Computed values

K2MgF4 in No. 139 / r2SCAN+rVV10 / magnetic moment per formula unit: 0.00 μB
SrYb2F6 in No. 174 / r2SCAN+rVV10 / magnetic moment per formula unit: 0.00 μB
Hf2SnV2S10 in No. 164 / DFT (LDA) (remark: another spin order may be lower) / magnetic moment per formula unit: 2.07 μB
BaCu2TiS4 in No. 57 / r2SCAN+rVV10 / magnetic moment per formula unit: 0.00 μB
Co8Ni in No. 139 / DFT-r2SCAN / magnetic moment per formula unit: 15.50 μB
CsCo2O(BO3) in No. 190 / DFT-r2SCAN / magnetic moment per formula unit: 0.00 μB
Mg5ZnAs4 in No. 6 / r2SCAN+rVV10 / magnetic moment per formula unit: 0.00 μB
Bi4MgS7 in No. 12 / r2SCAN+rVV10 / magnetic moment per formula unit: 0.00 μB
Eu2ZnIn3 in Cm / DFT-PBEsol (remark: another spin order may be lower) / magnetic moment per formula unit: 13.91 μB
BaCN2 in I4/mcm / DFT-HSE06 / magnetic moment per formula unit: 0.00 μB
EuRhGeH in No. 129 / DFT-r2SCAN / magnetic moment per formula unit: 6.82 μB
GdAlO3 perovskite / PBEsol+SOC (remark: other calculations of this phase find no net moment) / magnetic moment per formula unit: 6.95 μB
TlCuThSe3 in Cmcm / r2SCAN+rVV10 / magnetic moment per formula unit: 0.00 μB
Sr2TiRuO6 in No. 87 / DFT-PBEsol / magnetic moment per formula unit: 1.99 μB
Fe6RuRh in No. 51 / DFT-r2SCAN (remark: the magnetic order is undecided) / magnetic moment per formula unit: 17.37 μB
Tl3OsCl7 in No. 8 / r2SCAN+rVV10 / magnetic moment per formula unit: 0.00 μB
GdFe4As2 in No. 136 / PBE+U (remark: another spin order may be lower) / magnetic moment per formula unit: 0.52 μB
TmRhIn in No. 189 / DFT-PBE (remark: 4f moments left out) / magnetic moment per formula unit: 0.00 μB
MoFe5 in C2/m / DFT (LDA) (remark: another spin order may be lower) / magnetic moment per formula unit: 9.66 μB
Mg8Mn2Zn3C4 in No. 65 / DFT-PBE (remark: another spin order may be lower) / magnetic moment per formula unit: 4.20 μB
L12 TaRh3 in Pm-3m / DFT-r2SCAN / magnetic moment per formula unit: 0.00 μB
Gd11LuAl20O48 in F222 / DFT-r2SCAN (remark: the magnetic order is undecided) / magnetic moment per formula unit: 7.00 μB
Y(NH2)3 in R-3 / r2SCAN+D3 / magnetic moment per formula unit: 0.00 μB
BaAlRhO4 in No. 13 / DFT-r2SCAN / magnetic moment per formula unit: 0.00 μB